| formula | space group | functional | unit cell volume [Å³] | number of formula units Z |
|---|---|---|---|---|
| CeIr2ZnSi | P4/nmm | PBE | 177.3 | 2 |